DFT results

Compound  Space group  Functional  Remark  Result
PdRuHf₂  #225  WC  -  cell volume 275.8 Å³; number of atoms in the cell 16
rhombohedral Sb  R-3m  r2SCAN+rVV10  -  cell volume (hexagonal axes, 6 atoms) 184.0 Å³
V₅Li₃O₈  #12  r2SCAN+U  -  cell volume 294.1 Å³; number of atoms in the cell 32; volume per atom 9.190 Å³
In₆P₅As  #21  PET-MAD-S 1.6 (machine-learned potential)  -  cell volume (24 atoms) 627.7 Å³; volume per atom 26.16 Å³
Sr2Cu(BO3)2  P21/c  DFT-r2SCAN  -  cell volume 271.5 Å³; number of atoms in the cell 22; volume per atom 12.34 Å³
BaAs₂H₈  #12  PET-MAD-S 1.6+D3(BJ) (machine-learned potential)  doubtful: it relaxed to a cell whose proportions differ from the given one's by over 8%  cell volume 345.9 Å³; number of formula units Z 2
CoPdTmGe₂  #129  DFT-PBE  -  cell volume 170.8 Å³; number of formula units Z 2
diamond-cubic Ge  -  DFT (LDA)  -  cell volume (8 atoms) 174.8 Å³
LaO₄I  #29  r2SCAN+D4  -  cell volume (Z = 4) 372.7 Å³
BaSrHfTiO6  I-4  DFT-PBEsol  -  cell volume (20 atoms) 261.6 Å³
Sn₂GeS₂Se₄  #156  HSE06+D3(BJ)  -  cell volume 203.3 Å³; number of atoms in the cell 9
wurtzite AgBr  -  DFT-r2SCAN  -  cell volume 121.8 Å³; number of formula units Z 2; volume per atom 30.46 Å³
Al₂InSc₂N₅  #44  SevenNet-0 (machine-learned potential)  -  cell volume 213.1 Å³; number of formula units Z 2
C13H10O3  P-1  r2SCAN+rVV10  -  cell volume (52 atoms) 471.6 Å³
Cu₂BaO₂  #141  r2SCANh  -  cell volume 328.6 Å³; number of formula units Z 4; volume per atom 16.43 Å³
ScEr₃Tl₄S₈  #166  r2SCAN+rVV10  -  cell volume (hexagonal axes) 1180 Å³; number of atoms in the cell 48